Computed values

formula  space group  system  method  result
hexagonal Na2AuHgSbTe  P-6m2  -  r2SCAN+rVV10  density 7.11 g/cm^3; energy relative to competing phases 148 meV/atom; atomization energy per atom 2.44 eV per atom; Fermi-level density of states 0.04 per eV per atom
As2Sb2SeSTe4  P2/m  -  rVV10  lowest zone-center optical phonon frequency (negative if imaginary) 41.47 cm⁻¹
orthorhombic LiAg3TiSe2S2  Cmm2  -  HSE06  computed energy gap 2.2 eV
CuIn2PSe2  I-4m2  at 600 K  r2SCAN+rVV10  frequency below which phonons contribute 50% of κL in 100 nm grains 41 cm⁻¹; frequency below which phonons contribute 90% of κL in 100 nm grains 94 cm⁻¹
InGeTe  R-3m  -  r2SCAN+rVV10  reflectance (λ = 450 nm) 44 %; reflectance (λ = 550 nm) 38 %; reflectance (λ = 633 nm) 36 %; reflectance (λ = 650 nm) 36 %
orthorhombic Zr2Mn4P3  Amm2  -  r2SCAN  density 6.13 g/cm^3; energy relative to competing phases 50 meV/atom; atomization energy per atom 4.71 eV per atom; Fermi-level density of states 0.24 per eV per atom
monoclinic Y4AlTeSe2  P2/m  -  r2SCAN+rVV10  product of resistivity and electron mean free path along the least favourable axis 32.3 ×10⁻¹⁶ Ω m²
orthorhombic TiRuAl4  Amm2  -  PBEsol  heat of formation -0.4 eV per atom